Computed values

Calculations on orthorhombic dicadmium stannate (carriers: electrons) with full matrix elements in PBEsol, on HSE06's bands yield a μn computed using full matrix elements of 350 cm²/(V s).